DFT results

- monoclinic Cl8KReTl2 [P2/m]: r2SCAN+rVV10 energy above hull 106 meV/atom, cohesive energy 3.22 eV/atom, states at Fermi level 0.21 per eV per atom, unenhanced Sommerfeld coefficient 6.0 mJ/(mol K²), density 4.43 g/cm³, formation energy with spin-orbit coupling -1.178 eV/atom
- tetragonal Co2Ir2TaZn2Zr [P-4m2]: r²SCAN energy above hull 38 meV/atom, cohesive energy 5.52 eV/atom, states at Fermi level 0.28 per eV per atom, unenhanced Sommerfeld coefficient 5.20 mJ/(mol K²), density 12.94 g/cm³, formation energy with spin-orbit coupling -0.477 eV/atom
- orthorhombic Ba2InZn5 [Cmcm]: r²SCAN energy above hull 112 meV/atom, cohesive energy 1.96 eV/atom, states at Fermi level 0.77 per eV per atom, unenhanced Sommerfeld coefficient 14.56 mJ/(mol K²), density 5.84 g/cm³
- WMo2Al8 [C2/m]: r²SCAN energy above hull 1 meV/atom, cohesive energy 4.67 eV/atom, states at Fermi level 0.05 per eV per atom, unenhanced Sommerfeld coefficient 1.2 mJ/(mol K²), density 5.99 g/cm³, formation energy with spin-orbit coupling -0.307 eV/atom
- low-temperature phase BiMn: r²SCAN energy above hull 0.0 meV/atom, cohesive energy 2.80 eV/atom, states at Fermi level 0.38 per eV per atom, unenhanced Sommerfeld coefficient 1.76 mJ/(mol K²), density 9.01 g/cm³, formation energy with spin-orbit coupling -0.016 eV/atom [experimental value: density = 9040 kg/m³ (NiAs type), formation enthalpy = -20.1 kJ/mol, or -0.104 eV/atom (NiAs type, 298 K)]
- NiAl [P213]: r²SCAN energy above hull 34 meV/atom, cohesive energy 4.76 eV/atom, states at Fermi level 0.27 per eV per atom, unenhanced Sommerfeld coefficient 1.30 mJ/(mol K²), density 5.93 g/cm³ [experimental value: NiAl (Pm-3m): density = 5.86 g/cm³]
- orthorhombic CoFe2P2Rh [Pmc21]: r²SCAN energy above hull 44 meV/atom, cohesive energy 4.84 eV/atom, states at Fermi level 0.48 per eV per atom, unenhanced Sommerfeld coefficient 6.84 mJ/(mol K²), density 8.16 g/cm³
- tetragonal Ga2MnRh [P4/mmm]: r²SCAN energy above hull 73 meV/atom, cohesive energy 4.01 eV/atom, states at Fermi level 0.45 per eV per atom, unenhanced Sommerfeld coefficient 4.24 mJ/(mol K²), density 8.85 g/cm³